Calculated properties

With r2SCAN, we obtain for tetragonal Y3C5 in #123 a transport spin polarization (negative if minority spins dominate) of 0.00 %, a minimum plasma energy ħω_p over all directions of 1.61 eV, a maximum plasma frequency over all directions of 3.04 eV, a resistivity × mean free path (ρλ) of 37.4 10⁻¹⁶ Ω m², a ρ × λ (best axis) of 28.8 10⁻¹⁶ Ω m² and a highest ρλ among the transport axes of 92.7 10⁻¹⁶ Ω m².
Calculations on Ti4Os3 in I4/mmm with r2SCAN yield a transport spin polarization (negative if minority spins dominate) of 0.00 %, a minimum plasma energy ħω_p over all directions of 2.59 eV, a maximum plasma frequency over all directions of 3.97 eV, a resistivity × mean free path (ρλ) of 16.7 10⁻¹⁶ Ω m², a ρ × λ (best axis) of 13.4 10⁻¹⁶ Ω m² and a highest ρλ among the transport axes of 32.5 10⁻¹⁶ Ω m².
With r2SCAN, we obtain for FeGa2Al6 in P4/nbm a transport spin polarization (negative if minority spins dominate) of 0.00 %, a minimum plasma energy ħω_p over all directions of 2.31 eV, a maximum plasma frequency over all directions of 3.86 eV, a resistivity × mean free path (ρλ) of 21.3 10⁻¹⁶ Ω m², a ρ × λ (best axis) of 17.5 10⁻¹⁶ Ω m² and a highest ρλ among the transport axes of 38.6 10⁻¹⁶ Ω m².
Calculations on trigonal BiTe2 in #164 with r2SCAN yield a transport spin polarization (negative if minority spins dominate) of 0.00 %, a minimum plasma energy ħω_p over all directions of 6.95 eV, a maximum plasma frequency over all directions of 8.16 eV, a resistivity × mean free path (ρλ) of 9.9 10⁻¹⁶ Ω m², a ρ × λ (best axis) of 8.5 10⁻¹⁶ Ω m² and a highest ρλ among the transport axes of 10.8 10⁻¹⁶ Ω m².
With r2SCAN, we obtain for Sb3Te2 in R-3m a transport spin polarization (negative if minority spins dominate) of 0.00 %, a minimum plasma energy ħω_p over all directions of 4.20 eV, a maximum plasma frequency over all directions of 4.81 eV, a resistivity × mean free path (ρλ) of 17.7 10⁻¹⁶ Ω m², a ρ × λ (best axis) of 16.6 10⁻¹⁶ Ω m² and a highest ρλ among the transport axes of 20.4 10⁻¹⁶ Ω m².
Calculations on orthorhombic YGaH2 in #63 with r2SCAN+rVV10 yield a transport spin polarization (negative if minority spins dominate) of 0.00 %, a Fermi velocity (RMS average) of 9.87 10⁵ m/s, a minimum plasma energy ħω_p over all directions of 3.02 eV, a resistivity × mean free path (ρλ) of 24.9 10⁻¹⁶ Ω m², a ρ × λ (best axis) of 14.3 10⁻¹⁶ Ω m² and a highest ρλ among the transport axes of 49.7 10⁻¹⁶ Ω m².
Calculations on Li2Sr3Ge3 in Cmcm with r2SCAN+rVV10 yield a transport spin polarization (negative if minority spins dominate) of 0.00 %, a Fermi velocity (RMS average) of 3.40 10⁵ m/s, a minimum plasma energy ħω_p over all directions of 1.17 eV, a resistivity × mean free path (ρλ) of 36.8 10⁻¹⁶ Ω m², a ρ × λ (best axis) of 21.9 10⁻¹⁶ Ω m² and a highest ρλ among the transport axes of 100.7 10⁻¹⁶ Ω m².